Calculated properties

HSE06 + spin-orbit coupling run on Y₂AgF₇ (R-3m), n-type conduction finished: thermopower at 300 K for a doping level of 1e+18 cm⁻³ = -480 μV K⁻¹, thermopower at 300 K for a doping level of 1e+19 cm⁻³ = -285 μV K⁻¹, thermopower at 300 K for a doping level of 1e+20 cm⁻³ = -117 μV K⁻¹, thermopower at 300 K for a doping level of 1e+21 cm⁻³ = -19 μV K⁻¹
HSE06 + spin-orbit coupling run on Mg₄Se₃S (Pm-3m), hole-type charge carriers finished: thermopower at 300 K for a doping level of 1e+18 cm⁻³ = 558 μV K⁻¹, thermopower at 300 K for a doping level of 1e+19 cm⁻³ = 362 μV K⁻¹, thermopower at 300 K for a doping level of 1e+20 cm⁻³ = 182 μV K⁻¹, thermopower at 300 K for a doping level of 1e+21 cm⁻³ = 67 μV K⁻¹
HSE06 + spin-orbit coupling run on RhAsSe (P2₁3), hole-type charge carriers finished: thermopower at 300 K for a doping level of 1e+18 cm⁻³ = 569 μV K⁻¹, thermopower at 300 K for a doping level of 1e+19 cm⁻³ = 372 μV K⁻¹, thermopower at 300 K for a doping level of 1e+20 cm⁻³ = 187 μV K⁻¹, thermopower at 300 K for a doping level of 1e+21 cm⁻³ = 52 μV K⁻¹
HSE06 + spin-orbit coupling run on BC8 Si, n-type conduction finished: thermopower at 300 K for a doping level of 1e+18 cm⁻³ = -12 μV K⁻¹, thermopower at 300 K for a doping level of 1e+19 cm⁻³ = -53 μV K⁻¹, thermopower at 300 K for a doping level of 1e+20 cm⁻³ = -40 μV K⁻¹, thermopower at 300 K for a doping level of 1e+21 cm⁻³ = -77 μV K⁻¹
HSE06 + spin-orbit coupling run on CdIn₂GeAs₄ (I-42m), n-type conduction finished: thermopower at 300 K for a doping level of 1e+18 cm⁻³ = -106 μV K⁻¹, thermopower at 300 K for a doping level of 1e+19 cm⁻³ = -34 μV K⁻¹
HSE06 + spin-orbit coupling run on Sr₅Se₄S (I4/mmm), n-type conduction finished: thermopower at 300 K for a doping level of 1e+18 cm⁻³ = -487 μV K⁻¹, thermopower at 300 K for a doping level of 1e+19 cm⁻³ = -292 μV K⁻¹, thermopower at 300 K for a doping level of 1e+20 cm⁻³ = -118 μV K⁻¹
HSE06 + spin-orbit coupling run on Zn2SeS (R3m), electrons finished: thermopower at 300 K for a doping level of 1e+18 cm⁻³ = -270 μV K⁻¹, thermopower at 300 K for a doping level of 1e+19 cm⁻³ = -104 μV K⁻¹, thermopower at 300 K for a doping level of 1e+20 cm⁻³ = -27 μV K⁻¹
HSE06 run on perovskite HoScO₃, hole-type charge carriers finished: thermopower at 300 K for a doping level of 1e+18 cm⁻³ = 576 μV K⁻¹, thermopower at 300 K for a doping level of 1e+19 cm⁻³ = 380 μV K⁻¹, thermopower at 300 K for a doping level of 1e+20 cm⁻³ = 196 μV K⁻¹, thermopower at 300 K for a doping level of 1e+21 cm⁻³ = 79 μV K⁻¹
HSE06 + spin-orbit coupling run on YScO₂S (P4mm), hole-type charge carriers finished: thermopower at 300 K for a doping level of 1e+18 cm⁻³ = 663 μV K⁻¹, thermopower at 300 K for a doping level of 1e+19 cm⁻³ = 467 μV K⁻¹, thermopower at 300 K for a doping level of 1e+20 cm⁻³ = 285 μV K⁻¹, thermopower at 300 K for a doping level of 1e+21 cm⁻³ = 135 μV K⁻¹
r2SCAN + spin-orbit coupling run on PbZrO₃ (Amm2), hole-type charge carriers finished: thermopower at 300 K for a doping level of 1e+18 cm⁻³ = 450 μV K⁻¹, thermopower at 300 K for a doping level of 1e+19 cm⁻³ = 256 μV K⁻¹, thermopower at 300 K for a doping level of 1e+20 cm⁻³ = 95 μV K⁻¹, thermopower at 300 K for a doping level of 1e+21 cm⁻³ = 73 μV K⁻¹
r2SCAN + spin-orbit coupling run on YOF (Pnma), hole-type charge carriers finished: thermopower at 300 K for a doping level of 1e+18 cm⁻³ = 709 μV K⁻¹, thermopower at 300 K for a doping level of 1e+19 cm⁻³ = 512 μV K⁻¹, thermopower at 300 K for a doping level of 1e+20 cm⁻³ = 322 μV K⁻¹, thermopower at 300 K for a doping level of 1e+21 cm⁻³ = 180 μV K⁻¹
HSE06 + spin-orbit coupling run on La₂SiO₅ (P2₁/c), hole-type charge carriers finished: thermopower at 300 K for a doping level of 1e+18 cm⁻³ = 605 μV K⁻¹, thermopower at 300 K for a doping level of 1e+19 cm⁻³ = 407 μV K⁻¹, thermopower at 300 K for a doping level of 1e+20 cm⁻³ = 217 μV K⁻¹, thermopower at 300 K for a doping level of 1e+21 cm⁻³ = 64 μV K⁻¹
r2SCAN + spin-orbit coupling run on cubic HfO2 (Fm-3m), electrons finished: thermopower at 300 K for a doping level of 1e+18 cm⁻³ = -578 μV K⁻¹, thermopower at 300 K for a doping level of 1e+19 cm⁻³ = -381 μV K⁻¹, thermopower at 300 K for a doping level of 1e+20 cm⁻³ = -194 μV K⁻¹, thermopower at 300 K for a doping level of 1e+21 cm⁻³ = -74 μV K⁻¹
r2SCAN + spin-orbit coupling run on C₁₀H₁₆Ag₂I₄N₄ (P-1), hole-type charge carriers finished: thermopower at 300 K for a doping level of 1e+18 cm⁻³ = 623 μV K⁻¹, thermopower at 300 K for a doping level of 1e+19 cm⁻³ = 425 μV K⁻¹, thermopower at 300 K for a doping level of 1e+20 cm⁻³ = 229 μV K⁻¹, thermopower at 300 K for a doping level of 1e+21 cm⁻³ = 51 μV K⁻¹
HSE06 + spin-orbit coupling run on AgAuF₆ (R-3), hole-type charge carriers finished: thermopower at 300 K for a doping level of 1e+18 cm⁻³ = 712 μV K⁻¹, thermopower at 300 K for a doping level of 1e+19 cm⁻³ = 514 μV K⁻¹, thermopower at 300 K for a doping level of 1e+20 cm⁻³ = 317 μV K⁻¹, thermopower at 300 K for a doping level of 1e+21 cm⁻³ = 135 μV K⁻¹
r2SCAN + spin-orbit coupling run on NdPdAs (P6₃/mmc), n-type conduction (remark: The undoped crystal's own electrons and holes change the coefficient by 10 μV/K or more up to 10²¹ per cm³ at 300 K, up to 10²¹ at 600 K and up to 10²¹ at 900 K, and the second set's often at heavier doping and lower temperature too. Those values hang on the overlap, and on giving electrons and holes the same relaxation time. r2SCAN can close a real gap. In the DFT code and without spin-orbit coupling, HSE06 gives these bands no gap) finished: thermopower at 300 K for a doping level of 1e+18 cm⁻³ = -7 μV K⁻¹, thermopower at 300 K for a doping level of 1e+19 cm⁻³ = -8 μV K⁻¹, thermopower at 300 K for a doping level of 1e+20 cm⁻³ = -9 μV K⁻¹, thermopower at 300 K for a doping level of 1e+21 cm⁻³ = -18 μV K⁻¹